Simulation summary

At the DFT-r2SCAN level, trigonal CaTiIrO6 (P-31c) shows a maximum sphere-projected spin moment of 1.13 μB.